1. MnAu3Al2 (Cmmm, No. 65): r2SCAN Mn 3d electron count per atom (filled states) 5.6, occupied Mn 3d band center relative to the Fermi level -3.36 eV, Au 5d electron count per atom (filled states) 9.6, occupied Au 5d band center relative to the Fermi level -5.75 eV, Al 3p electron count per atom (filled states) 2.5, occupied Al 3p band center relative to the Fermi level -4.83 eV
2. Cu2CdSiSe3Te (Cm, No. 8): HSE06 formation energy from the elements -0.5 eV atom⁻¹
3. LaO3 (Cmcm, No. 63), (100) facet, 10.1 Å thick film: r2SCAN+D3(BJ)-ATM DOS near E_F (about ±0.2 eV) 0.186 states/eV per atom
4. Ba7Sb3O2 (I4/mmm, No. 139): r2SCAN+rVV10 average atomic basin volume of barium from Bader analysis 29.0 Å³, average atomic basin volume of antimony from Bader analysis 57.0 Å³, average atomic basin volume of oxygen from Bader analysis 16.2 Å³
5. Tl2AsBi (I-42d, No. 122), lattice fixed to that of In2AsBi: r2SCAN DOS near E_F (about ±0.2 eV) 0.099 states/eV per atom
6. Zn2.333Ni0.667V2O8 (Cmce, No. 64), substitutionally disordered alloy: r2SCAN+U E_mix 0.3 meV atom⁻¹, mixing enthalpy interaction parameter 0.008 eV per shared site, theoretical density 4.90 g/cc, relative volume of mixing ΔV_mix/V_Vegard 0.0 %
7. La2MnRhSi4 (Amm2, No. 38): r2SCAN net magnetic moment μ 0.0 μ_B/atom
8. CaMgPd4Sn2 (R-3m, No. 166): r2SCAN intensity reflection coefficient at 450 nm 39 %, intensity reflection coefficient at 550 nm 47 %, intensity reflection coefficient at 633 nm 58 %, intensity reflection coefficient at 650 nm 59 %